Calculated properties

Within r2SCAN+rVV10, CaSr₂As₂ in #72 (at 600 K) is found to have a phonon thermal conductivity (κ_ph) of 0.85 W m-1 K-1, a phonon thermal conductivity of the isotopically pure crystal of 0.85 W m-1 K-1, a lattice thermal conductivity at a grain size of 100 nm of 0.76 W m-1 K-1, a phonon thermal diffusivity D_ph of 0.66 mm²/s, a C_V of 1.29 MJ/(m³ K) and a heat-capacity-weighted anharmonic linewidth-to-frequency ratio in percent of 6.9.

In₂Y₄O₉ in #14 was studied in r²SCAN, where its E_f equals -3.1 eV/atom.

Within r²SCAN, GaAu₂Ag₄ in #65 is found to have a principal component of the electric field gradient at the gallium site of 6.15 ×10²¹ V/m², an electric field gradient asymmetry η at the gallium nucleus of 0.21, a Ga quadrupolar coupling magnitude of 25.4 MHz and a highest ν_NQR(Ga) of 12.8 MHz.

Within r²SCAN, Au₂Ti₆ON in #225 is found to have a real dielectric function ε_1(633 nm) of 2.2 and an ε_2 at 633 nm of 22.

Within r2SCAN+rVV10, a single aluminum impurity atom in NiAs-type scandium monotelluride (remark: it replaces Te) is found to have an enthalpy of solution at saturation of 0.59 eV and a volume difference relative to the pure host of -0.9 Å³ per solute atom.

In₈Rh₄Ca in #139 was studied in r²SCAN, where its optical reflectivity R at 450 nm equals 39 %, its optical reflectivity R at 550 nm equals 45 %, its optical reflectivity R at 633 nm equals 54 % and its optical reflectivity R at 650 nm equals 55 %.

A (2 1 0)-oriented surface of CoMn₃ in #136 was studied in r²SCAN, where its surface formation energy equals 1.9 J/m².

Within r²SCAN, IrRhFeW in #119 is found to have a distance between the nearest iron and rhodium atoms of 2.68 Å, a distance between the nearest tungsten and iridium atoms of 2.68 Å and a distance between the nearest tungsten and rhodium atoms of 2.68 Å.

Within r2SCAN + SOC, InS (indium monosulfide) in #166 is found to have a Seebeck coefficient S (undoped, DOS scattering, 600 K) of -952 μV K⁻¹ and a Seebeck coefficient S (undoped, DOS scattering, 900 K) of -645 μV K⁻¹.

Within PET-OMat-S (machine-learned potential), AlGaInSb₃ in #156 is found to have a single-crystal elastic constant C44 of 20.43 GPa, a ν_VRH of 0.274, an empirical Vickers hardness estimate of 3.370 GPa, a longitudinal wave speed c_L in a polycrystal of 3.808 km/s, an aggregate shear-wave velocity V_S of 2.123 km/s and a θ_D from the mean sound velocity of 221.1 K.

Within r²SCAN, CrCa₅N₅ in #57 is found to have an energy offset ΔE to the next same-spin valence band of 0.00 eV.

Within r2SCAN+U, Fe₄P₃O₁₂ in #9 is found to have an E_f of -2.2 eV/atom.

Within r2SCAN + SOC, Ni₃V₂Si in #194 is found to have a m_orb(V) for M ∥ a of -0.005 Bohr magnetons and a m_orb(Ni) for M ∥ a of 0.014 Bohr magnetons.

MoZrP in #62 was studied in r²SCAN, where its principal component of the electric field gradient at the zirconium site equals 1.69 ×10²¹ V/m², its electric field gradient asymmetry η at the zirconium nucleus equals 0.05, its Zr quadrupolar coupling magnitude equals 7.20 MHz, its highest ν_NQR(Zr) equals 2.16 MHz, its principal component of the electric field gradient at the molybdenum site equals 4.53 ×10²¹ V/m² and its electric field gradient asymmetry η at the molybdenum nucleus equals 0.94.

a MoTe₂/In2Se3-tet van der Waals heterostructure was studied in HSE06 with r2SCAN's spin-orbit shift, where its computed E_g(In₂Se₃-tet) equals 1.504 eV and its computed E_g(MoTe₂) equals 1.367 eV.

Hg₃La₂Ca in #123 was studied in PET-OMAD-S (machine-learned potential), where its E_f equals -0.7 eV/atom.